r2SCAN+rVV10 predicts that a configurationally random alloy of W(S0.7425Te0.2575)2 (space group #160) has a mean nearest neighbour distances (W–S) of 2.41 Å and a mean nearest neighbour distances (W–Te) of 2.71 Å.